crystal	symmetry	system	functional	remark	result
IrSiV2	Immm	-	r2SCAN	-	magnetization M 0.00 μB/atom
Co2Cu4NiPt (11-20)	P3m1	5.1 Å slab	HSE06	-	theoretical VBM–CBM gap 0.00 eV
Bi2IrTi6	P-62m	193Ir Mössbauer parameters	r2SCAN	-	Ir Mössbauer isomer shift with respect to iridium metal 2.88 mm/s
Mg4RuAu3	P4/mmm	-	PET-OMat-S (machine-learned potential)	-	ΔEf -0.40 eV atom⁻¹
Ca6NZn2	Fm-3m	-	r2SCAN	-	interstitial electron count per f.u. 0.56
InGa4N5	P21	-	HSE06	-	ΔEf -0.42 eV atom⁻¹
BaGeSi2Zn	I-4m2	-	PET-MAD-S 1.6 (machine-learned potential)	-	Hill shear modulus 27.34 GPa; E_Hill 71.55 GPa; single-crystal elastic constant C11 90.74 GPa; single-crystal elastic constant C12 53.46 GPa; single-crystal elastic constant C13 44.42 GPa; single-crystal elastic constant C33 94.94 GPa
enargite-type Cu3S4Sb	-	point defect Sb_i	r2SCAN with HSE06 band edges	further charges may be stable	double donor level (2+/+) above Ev 0.40 eV; double donor level (2+/+) below Ec 0.07 eV
BNi4Zn	Immm	-	r2SCAN	-	ρλ along the worst axis 17.1 ×10⁻¹⁶ Ω m²
scheelite-type H4NO4Re	I41/a	-	r2SCAN+rVV10	-	electron effective mass in the ab plane 2.5 m_0; electron mass parallel to the c-axis 8.9 m_0
C3GeTi6	P21/m	-	r2SCAN	-	interband ε2 at 3 eV 13; interband ε2 at 5 eV 11
F8KRb2Th	I-4m2	-	r2SCAN	-	theoretical min. direct gap 0.07 eV; theoretical Eg^SOC 0.06 eV
Ni3RhSi4Y2	P-4m2	-	r2SCAN	-	cell volume per atom 15.0 Å^3/atom
BiMnSn2Te5	P21	-	r2SCAN+rVV10	-	mean energy of the filled tin 5s states measured from the valence band edge -6.17 eV; Sn 5p orbital occupancy per atom 2.0; Te 5s orbital occupancy per atom 1.8; mean energy of the filled tellurium 5s states measured from the valence band edge -11.08 eV; Te 5p orbital occupancy per atom 4.4; mean energy of the filled tellurium 5p states measured from the valence band edge -2.56 eV
Ba2Bi2O5	P21/c	point defect V_Bi, under the most favorable growth conditions for the defect	r2SCAN with HSE06 band edges	-	defect formation energy of the +3 charge state for EF at the valence band edge 1.37 eV; defect formation energy of the +2 charge state for EF at the valence band edge 1.63 eV; defect formation energy of the +1 charge state for EF at the valence band edge 2.17 eV; defect formation energy of the 0 charge state for EF at the valence band edge 2.79 eV; defect formation energy of the -1 charge state for EF at the valence band edge 3.87 eV; defect formation energy of the -2 charge state for EF at the valence band edge 4.98 eV
TiAu4	I4/m	+2% biaxial strain in the (001) plane, other dimensions held	PET-MAD-S 1.6 (machine-learned potential)	-	energy difference ΔE with respect to the unstrained lattice 11.14 meV/atom; mean in-plane stress σ∥ (positive = tensile) 5.059 GPa
CdMgSSe	P3m1	-	r2SCAN+D3(BJ)	-	ΔEf -1.17 eV atom⁻¹
La5Pb3S	P63/mcm	-	r2SCAN	-	bulk elastic modulus 55 GPa
F3OOs	P212121	-	r2SCAN	-	bulk elastic modulus 47 GPa
AuMn3N	P-4m2	under biaxial strain of -1.5% in the (110) plane	r2SCAN	-	εzz (z normal to the (110) plane) 1.216 %
Cu3GaTi	Cmcm	-	r2SCAN	-	C44 88.1 GPa; C55 28.4 GPa; C66 106 GPa
BiO8PuY2	Cmmm	-	r2SCAN	-	electron DOS mass mde 12 m_0; NC (300 K) 1e+21 per cm³; energy difference from the first conduction band to the next with the same spin 0.02 eV; effective mass of a hole (m*h) 0.74 m_0; mh* (DOS) 3.4 m_0; effective density of states for holes at T = 300 K 1.6e+20 per cm³
Cu6Mg12Rh	Im-3	-	r2SCAN	-	interband ε2 at 3 eV 6.0; interband ε2 at 5 eV 2.8
BGa7N8	Cm	point defect Si_Ga, 2a (0.52, 0, 0.0), allowed μi giving the lowest defect ΔHf	r2SCAN with HSE06 band edges	-	defect formation energy of the +1 charge state for EF at the valence band edge -2.42 eV; defect formation energy of the 0 charge state for EF at the valence band edge 0.94 eV
MoTa3	Pmma	-	r2SCAN	-	bulk elastic modulus 219 GPa
BaLaCuSe2S	Cmcm	-	r2SCAN with spin–orbit coupling	-	intrinsic electrical conductivity divided by the relaxation time at 900 K 0.0014 ×10¹⁸ per Ω m s
H5PtRb3	P4/mbm	electrons in the conduction band	r2SCAN with spin–orbit coupling	-	600 K Seebeck coefficient when doped to 1e+18 carriers per cubic centimeter -703 uV/K; 600 K Seebeck coefficient when doped to 1e+19 carriers per cubic centimeter -504 uV/K; 600 K Seebeck coefficient when doped to 1e+20 carriers per cubic centimeter -307 uV/K; 600 K Seebeck coefficient when doped to 1e+21 carriers per cubic centimeter -117 uV/K
AcN	P63mc	-	r2SCAN+rVV10	-	shear modulus 17 GPa; E 47 GPa
HoLiO2	P21/c	-	r2SCAN	-	highest polar LO phonon frequency 708 cm-1
a-Be0.6Zr0.4O1.4/GaN gate stack	-	-	r2SCAN	a learned potential made the glass	density ρ of the insulating film 4.107 g/cc; insulator ε∞ 3.700
RbMgIn2Cl5	Immm	-	r2SCAN+rVV10	-	E_hull 62 meV/atom; cohesive energy Ec 3.28 eV atom⁻¹; crystal density 3.27 g/cc
CuK4Np3O12	I4/mmm	-	HSE06	-	theoretical VBM–CBM gap 2.92 eV